Computed values

Cr3Pd [Pm-3n] by SevenNet-0 (machine-learned potential) → unit cell volume (Z = 2) 102.3 Å³, volume per atom 12.78 Å³
Ga4Al2P2As3Sb [No. 8] by PET-MAD-S 1.6 (machine-learned potential) → unit-cell volume 550.6 Å³, number of formula units Z 2
Sn2ScKO6 [No. 38] by r²SCAN → cell volume (20 atoms) 265.6 Å³
PbSnNb [No. 9] by GGA-PBEsol → unit-cell volume (24 atoms) 546.8 Å³
ordered ZrAl0.5In0.5 [No. 47] by PET-OMAD-S (machine-learned potential) → unit cell volume (4 atoms) 79.92 Å³
Ag2Pd5Nb [No. 139] by r²SCAN → conventional cell volume 251.4 Å³, number of atoms in the cell 16
Hf2LaKO6 [No. 123] by GGA-PBEsol → unit cell volume (Z = 1) 135.8 Å³
Sc2BiAlO6 [No. 155] by GGA-PBE → unit-cell volume (hexagonal axes) 377.7 Å³, number of atoms in the cell 30, volume per atom 12.59 Å³
La3Te2S [No. 12] by r2SCAN+rVV10 → unit-cell volume 368.6 Å³, number of atoms in the cell 12, volume per atom 30.72 Å³
Sn4KP3O12 [No. 161] by GGA-PBEsol → unit cell volume (hexagonal axes, Z = 6) 1849 Å³, volume per atom 15.41 Å³
mohite (SnCu2S3) by PET-OMAD-S (machine-learned potential) → unit cell volume (Z = 4) 468.4 Å³, volume per atom 19.52 Å³
rock-salt PbSe [Fm-3m] by LDA → unit-cell volume (8 atoms) 219.8 Å³
Ti2P4S [No. 187] by PET-OMAD-S (machine-learned potential) → unit cell volume 146.3 Å³, number of formula units Z 1
Hf3MgSr4O10 [No. 119] by GGA-PBEsol → unit cell volume 595.2 Å³, number of formula units Z 2, volume per atom 16.53 Å³
SmHO2 [No. 11] by GGA-PBEsol → volume of the unit cell 92.79 Å³, number of formula units Z 2
NbReSe2Te2 [P3m1] by PBE+D3(BJ) → unit cell volume 134.0 Å³, number of atoms in the cell 6, volume per atom 22.34 Å³
Ti15ScN16S8 [No. 156] by r²SCAN → cell volume (40 atoms) 486.8 Å³
SnSi3C4 [No. 215] by PET-MAD-S 1.6 (machine-learned potential) → cell volume 93.30 Å³, number of formula units Z 1
VTi4N4 [No. 87] by r²SCAN → cell volume 185.4 Å³, number of atoms in the cell 18
Ag5Cl3Br2 [No. 71] by GGA-PBEsol → unit cell volume 424.8 Å³, number of formula units Z 2, volume per atom 21.24 Å³
antiperovskite Mg3NSb by PET-MAD-S 1.6 (machine-learned potential) → unit cell volume 81.67 Å³, number of formula units Z 1
Pt5Th3 [No. 189] by r²SCAN → volume of the unit cell 176.2 Å³, number of atoms in the cell 8, volume per atom 22.02 Å³
NiFeZr4As2 [No. 6] by r²SCAN → unit-cell volume (Z = 1) 143.0 Å³, volume per atom 17.88 Å³
Tl4BaV2O8 [I41/a] by r2SCAN+rVV10 → unit-cell volume 1095 Å³, number of formula units Z 4
CrK2S3 [No. 15] by r2SCAN+rVV10 → unit cell volume 597.6 Å³, number of formula units Z 4, volume per atom 24.90 Å³
CdPb3S2Se2 [No. 160] by PET-OMAD-S (machine-learned potential) → unit cell volume (hexagonal axes) 609.6 Å³, number of formula units Z 3, volume per atom 25.40 Å³
Si2O3F2 [No. 9] by r2SCAN+rVV10 → conventional cell volume 379.4 Å³, number of formula units Z 4
Sn2LaSrO6 [No. 155] by SevenNet-l3i5 (machine-learned potential) → unit cell volume (hexagonal axes) 435.5 Å³, number of atoms in the cell 30
Cr2NiO4 [No. 10] by r2SCAN+U → unit cell volume 70.56 Å³, number of formula units Z 1, volume per atom 10.08 Å³
PtTe [No. 194] by CHGNet 0.3.0 (machine-learned potential) → unit-cell volume (4 atoms) 89.32 Å³, volume per atom 22.33 Å³
InSc2Se [No. 166] by GGA-PBEsol → cell volume (hexagonal axes) 259.9 Å³, number of atoms in the cell 12, volume per atom 21.66 Å³
Sr2OsGeO6 [Fm-3m] by GGA-PBE → conventional cell volume (Z = 4) 483.7 Å³